Simulation summary

Na2TiO2F in C2/m by r²SCAN+U -> net magnetization 0.00 μB/atom
face-centered cubic Rh (111)/trigonal HfS₂ (0001) stack by r²SCAN+rVV10 (remark: this method failed a lab check: work of separation) -> interfacial work of separation 1.48 J/m^2
In1 Mn2 Pt9 in P4/mmm by DFT (r2SCAN) -> electronic DOS at the Fermi energy 0.78 per eV per atom
As6 Bi1 K3 Se12 in P3̄ by r²SCAN+rVV10 -> VB1–VB2 splitting 0.18 eV
Y2MgGe2 in P4/mbm, neutral Mg vacancy, Mg-rich by DFT (r2SCAN) -> unrelaxed formation energy E_f 1.95 eV
Ag5 Mg3 Sn1 in P6₃/mcm by DFT (r2SCAN) -> N_4d(EF) of Ag in states/(eV·Ag atom) 0.028, N_5s(EF) of Sn in states/(eV·Sn atom) 0.082, N_5p(EF) of Sn in states/(eV·Sn atom) 0.27
Y2MnAlC in P4/mmm by DFT (r2SCAN) -> 400–700 nm absorption cross section per volume of a sphere in water in the small-particle limit 16 μm²/μm³, 700–1350 nm absorption cross section per volume of a sphere in water in the small-particle limit 5.7 μm²/μm³
F8 Hg2 K1 Y1 in Pmmm by DFT (r2SCAN) -> average electron effective mass 0.57 m_0
Cl2 Te3 in P2₁/c by r²SCAN+rVV10 shifted to the HSE06 gap -> calculated absorption onset relative to the band gap 0.07 eV, direct absorption onset at α = 10 μm⁻¹ 2.13 eV, α_direct at λ = 589 nm 7.8 per μm, ideal PCE at 0.5 μm absorber thickness (direct transitions only) 22.1 %
tetragonal Cr₅B₃ (001)/scheelite-type SrZnF₄ (001) stack by r²SCAN+rVV10 -> shortest distance across the interface 1.92 Å, interface dipole potential step ΔV 1.42 eV
BaAuGa3 in I4mm by DFT (r2SCAN) -> reflectivity for light of wavelength 450 nm 51 %, reflectivity for light of wavelength 550 nm 55 %, reflectivity for light of wavelength 633 nm 64 %, reflectivity for light of wavelength 650 nm 66 %
ScRhIrSn in I-4m2 by DFT (r2SCAN) -> K0 187 GPa
Fe4 Nb1 Sc1 in F4̄3m by hybrid DFT (HSE06) -> lowest Γ-point phonon frequency excluding acoustic modes (imaginary reported as negative) 154.8 cm-1
B2 Ru5 Ta2 Zn1 in P4/mbm by DFT (r2SCAN) -> formation energy -0.50 eV/atom
La2 N6 Sr1 Ta2 in I4/mmm, for T = 300 K by DFT (r2SCAN) -> κL along a in a single 100 nm grain 5.3 W/(m K), grain-interior phonon thermal conductivity parallel to b at 100 nm grain size 5.3 W/(m K), single-grain lattice thermal conductivity κl (c axis, 100 nm grain) 1.8 W/(m K)
Mn3 Si2 Te6 in P3̄1c by PBEsol+DMFT (remark: not the ground state) -> maximum PM-phase persistent d-shell moment 4.085 Bohr magnetons, highest instantaneous on-site magnetic moment of the d electrons 4.155 Bohr magnetons
La3 Ni6 Sb5 in Pmmn by DFT (r2SCAN) -> Sb 5s orbital occupancy per atom 1.5, occupied Sb 5s band centre relative to EF -9.94 eV, Sb 5p orbital occupancy per atom 3.6, occupied Sb 5p band centre relative to EF -3.43 eV
O3 W1 in P4̄2₁m by DFT (r2SCAN) -> shear modulus 72.5 GPa, modulus of elasticity 185 GPa, Poisson ratio 0.28, mass density 6.73 g/cm³, bulk modulus of elasticity 131 GPa, universal anisotropy index A^U 0.89; vs experiment: O3 W1 (P21/c): density 7.16 g/cm³ (crystalline, approximate), bulk modulus 27 GPa
Mg3 Ni2 Si4 in C2/m by DFT (r2SCAN) -> K0 98 GPa
Pd7InAs2Te2 in I4/mmm by DFT (r2SCAN) -> ε1 at 633 nm -13, imaginary part of the dielectric constant at a wavelength of 633 nm 23
ordered Mg₀.₇₅Zn₀.₂₅Se in P4̄3m, Fe-on-Mg substitution (Fe_Mg), Δμ at the growth limit of lowest defect ΔHf by r²SCAN+rVV10 with HSE06 band edges -> defect formation enthalpy with the Fermi energy at midgap 0.35 eV
Mo1 Pt1 W2 in P4/mmm by PET-OMAD-S (machine-learned potential) -> lowest Γ-point phonon frequency excluding acoustic modes (imaginary reported as negative) 122.5 cm-1
As3 Ba2 Pt4 Zn1 in P4̄m2 by DFT (r2SCAN) -> Ba 5p orbital occupancy per atom 6.0, occupied Ba 5p band centre relative to EF -13.26 eV, Pt 5d orbital occupancy per atom 9.1, occupied Pt 5d band centre relative to EF -3.39 eV, Zn 3d orbital occupancy per atom 10, occupied Zn 3d band centre relative to EF -7.56 eV
Pnma NiSi(001) on Pn-3m Cu2O(110) by r²SCAN+rVV10 with HSE06 band edges (remark: this method failed a lab check: a barrier's change between two metals on one substrate) -> n-type SBH 0.42 eV, p-type SBH 1.54 eV